| compound | space group | theory | remark | total spin moment [μB/formula unit] |
|---|---|---|---|---|
| SrCa₇Sc₁₆Se₃₂ | C2/m, #12 | HSEsol | - | 0.00 |
| Rb₂Pb(SeO₃)₂ | R3̄m, #166 | r2SCAN+rVV10 | - | 0.00 |
| YNi₃Mn₂ | P6/mmm, #191 | PBEsol+SOC | another spin order may be lower | 8.05 |
| ZnVO₃ | Cmcm, #63 | GGA-PBEsol | - | 1.0 |
| Tl₂GeF₆ | P3̄m1, #164 | r²SCAN | - | 0.00 |
| Nb₃S₂ | I4/mmm, #139 | rev-vdW-DF2 | - | 0.00 |
| BaPt₂In₄ | Pnma, #62 | r²SCAN | - | 0.00 |
| VFeIrGe | F4̄3m, #216 | SCAN | not the ground state | 1.99 |
| Ti₃NiO | Cmcm, #63 | GGA-PBEsol | - | 0.00 |
| Ta2N | I41/amd | r²SCAN | - | 0.00 |
| YMnTeO₆ | C2/c, #15 | r²SCAN | other calculations of this phase find no net moment | 4.00 |
| SrMn₂As₂ | P3̄m1, #164 | MS2 | in its own antiferromagnetic order | 0.00 |
| LiBa₂ZnFeN₃ | Cc, #9 | r²SCAN | - | 0.00 |
| WReS3Se | P3m1 | HSE | another spin order may be lower | 0.72 |
| Co10CuNi | Cm | GGA-PBEsol | another spin order may be lower | 16.1 |
| CoV₂S₄ | Fd3̄m, #227 | r²SCAN | - | 1.00 |